Pr3InO (space group Pm-3m) by r2SCAN => states at the Fermi level 0.46 per eV per atom
CaY4In5 (space group P4/mmm, tetragonal) by r2SCAN => states at the Fermi level 0.55 per eV per atom
Ca2Rh3Cu (space group R-3m, rhombohedral) by r2SCAN => states at the Fermi level 0.65 per eV per atom
Ba2Ag3In4Al (space group P-4m2) by r2SCAN => states at the Fermi level 0.47 per eV per atom
Ba5P2 (space group C2/c) by r2SCAN+rVV10 => states at the Fermi level 0.52 per eV per atom
La4NiGe3 (space group Pmm2) by r2SCAN => states at the Fermi level 0.76 per eV per atom
Nb2VRu5B2 (space group P4/mbm, tetragonal) by r2SCAN => states at the Fermi level 0.23 per eV per atom
La4SnCBi (space group Cmcm, orthorhombic) by r2SCAN => states at the Fermi level 0.51 per eV per atom
Sr3InSn3 (space group C2/m, monoclinic) by r2SCAN => states at the Fermi level 0.29 per eV per atom
NbVWMo (space group F-43m, cubic) by r2SCAN => states at the Fermi level 0.72 per eV per atom
VNi6Zn (space group P4/mmm, tetragonal) by r2SCAN => states at the Fermi level 0.60 per eV per atom
Ta2Nb2In (space group C2/m, monoclinic) by r2SCAN => states at the Fermi level 0.89 per eV per atom
Li2Rh2P (space group P4/mbm, tetragonal) by r2SCAN => states at the Fermi level 0.27 per eV per atom
SrPd2Zn4 (space group P42/mnm, tetragonal) by r2SCAN => states at the Fermi level 0.30 per eV per atom
YbGa (space group Pm-3m, cubic) by r2SCAN => states at the Fermi level 0.82 per eV per atom
Gd2IrPb (space group P4/mmm) by r2SCAN => states at the Fermi level 0.47 per eV per atom
Ag6ZnGa5 (space group C2/m, monoclinic) by r2SCAN => states at the Fermi level 0.31 per eV per atom
ScMoAl (space group Imma, orthorhombic) by r2SCAN => states at the Fermi level 0.69 per eV per atom
Nb2Ga5 (space group P4/mbm, tetragonal) by r2SCAN => states at the Fermi level 0.36 per eV per atom
Sr3ZnAl3Ge2 (space group P-62m) by r2SCAN => states at the Fermi level 0.33 per eV per atom
MgW4O12 (space group P1, triclinic) by r2SCAN+U => states at the Fermi level 0.092 per eV per atom
VRhGa2 (space group Fm-3m, cubic) by r2SCAN => states at the Fermi level 0.36 per eV per atom
Sc4RhZn2Ga (space group R-3m, rhombohedral) by r2SCAN => states at the Fermi level 0.55 per eV per atom
SrCaRh2In4 (space group Amm2, orthorhombic) by r2SCAN => states at the Fermi level 0.46 per eV per atom